Calculations on orthorhombic Cs2ZnGe3Se8 (space group P212121, no. 19) with vdW-DF-cx yield a cell volume V of 1645 Å³ and a number of atoms in the cell of 56.
With r²SCAN+U, we obtain for monoclinic RbCrVO3F3 (space group Cc, no. 9) a cell volume V (Z = 4) of 504.7 Å³ and a volume per atom of 14.02 Å³.
With PBEsol, we obtain for monoclinic Pt2PdNiGe4 (space group Pm, no. 6) a cell volume V (Z = 1) of 122.9 Å³ and a volume per atom of 15.36 Å³.
With PBEsol, we obtain for tetragonal niobium(III) nitride (NbN) (space group I41md, no. 109) a cell volume V (8 atoms) of 85.22 Å³.
With SevenNet-0 (machine-learned potential), we obtain for cubic BST 50/50 (BaSrTi2O6) (space group Fm-3m, no. 225) a cell volume V (40 atoms) of 508.5 Å³ and a volume per atom of 12.71 Å³.
Calculations on tetragonal Sm2Ti2O5S2 (space group I4/mmm, no. 139) with BEEF-vdW yield a cell volume V of 345.2 Å³, a number of atoms in the cell of 22 and a volume per atom of 15.69 Å³.
Calculations on Mg2NbN3 (space group Cm) with r2SCAN yield a cell volume V of 126.5 Å³ and a number of formula units Z of 2.
With vdW-DF-cx, we obtain for orthorhombic Sr2Ru4GaGeAs2 (space group Amm2, no. 38) a cell volume V of 380.4 Å³ and a number of atoms in the cell of 20.
Calculations on hexagonal KLiSe (space group P-6m2, no. 187) with BLYP yield a cell volume V (Z = 1) of 82.55 Å³.
With rVV10, we obtain for monoclinic C20H12N4S4 (space group C2/c, no. 15) (remark: doubtful: the cell isn't fully relaxed) a cell volume V of 1742 Å³ and a number of formula units Z of 4.
With LDA, we obtain for MgPb3S4 (space group C2/m) a cell volume V (Z = 2) of 365.6 Å³.
Calculations on rhombohedral ZnZr2N3 (space group R3m, no. 160) with r²SCAN+rVV10 yield a cell volume V (hexagonal axes) of 218.9 Å³, a number of atoms in the cell of 18 and a volume per atom of 12.16 Å³.
With r2SCAN, we obtain for monoclinic PbGeSi10 (space group Cm, no. 8) a cell volume V (Z = 2) of 518.5 Å³.
Calculations on SnGeSc2In2Se8 (space group C222) with PET-OMAD-S (machine-learned potential) yield a cell volume V of 678.8 Å³, a number of formula units Z of 2 and a volume per atom of 24.24 Å³.
With PBE, we obtain for hexagonal Pd3Pt3Ga2Si (space group P-62m, no. 189) a cell volume V (Z = 1) of 137.3 Å³.
Calculations on Pt2Ni3CuAl6 (space group Amm2) with PBEsol yield a cell volume V of 308.2 Å³ and a number of formula units Z of 2.
Calculations on rhombohedral MnPt3O8 (space group R-3m, no. 166) with BEEF-vdW yield a cell volume V (hexagonal axes) of 465.2 Å³ and a number of atoms in the cell of 36.
With PBEsol, we obtain for monoclinic Sr2MgHg3 (space group Cm, no. 8) a cell volume V of 330.8 Å³ and a number of atoms in the cell of 12.
With MACE-MPA-0 (machine-learned potential), we obtain for orthorhombic ZrTiSi2 (space group Pmn21, no. 31) a cell volume V of 129.7 Å³ and a number of formula units Z of 2.
With r2SCAN, we obtain for Ag5Cu3 (space group Amm2) a cell volume V of 242.6 Å³ and a number of atoms in the cell of 16.
With r2SCAN, we obtain for Sr5O4Te (space group I-4) a cell volume V (Z = 2) of 437.0 Å³ and a volume per atom of 21.85 Å³.
Calculations on monoclinic Mg2Hg2TeSe3 (space group C2, no. 5) with r²SCAN+rVV10 yield a cell volume V of 463.2 Å³, a number of atoms in the cell of 16 and a volume per atom of 28.95 Å³.
Calculations on triclinic iron(IV) fluoride (FeF4) (space group P-1, no. 2) with PBE yield a cell volume V (15 atoms) of 214.9 Å³.
Calculations on orthorhombic NiHg3 (space group Cmmm, no. 65) with r2SCAN yield a cell volume V (8 atoms) of 170.0 Å³.
With r2SCAN, we obtain for SnTa3Se6 (space group P63/mcm) a cell volume V (20 atoms) of 478.6 Å³ and a volume per atom of 23.93 Å³.
Calculations on orthorhombic Zr2NbCo2 (space group Immm, no. 71) with PBEsol yield a cell volume V of 164.3 Å³ and a number of atoms in the cell of 10.
With r²SCAN+rVV10, we obtain for tetragonal CsMnBi (space group P4/nmm, no. 129) a cell volume V of 210.8 Å³ and a number of formula units Z of 2.
With TM, we obtain for orthorhombic HfNb3Sn2 (space group Amm2, no. 38) a cell volume V of 232.4 Å³, a number of atoms in the cell of 12 and a volume per atom of 19.36 Å³.
With HSE06, we obtain for tetragonal dicopper selenide (Cu2Se) (space group P43212, no. 96) (remark: doubtful: it relaxed to a cell whose proportions differ from the given one's by over 8%) a cell volume V (12 atoms) of 204.9 Å³ and a volume per atom of 17.07 Å³.
Calculations on SrAg4Sb2 (space group R-3m) with r2SCAN yield a cell volume V (hexagonal axes) of 495.2 Å³ and a number of formula units Z of 3.
With r2SCAN, we obtain for Na4NbAlAs4 (space group I222) a cell volume V of 498.0 Å³ and a number of atoms in the cell of 20.
Calculations on monoclinic dipotassium hexabromoplatinate (K2PtBr6) (space group P21/c, no. 14) with PBE yield a cell volume V of 597.6 Å³, a number of atoms in the cell of 18 and a volume per atom of 33.20 Å³.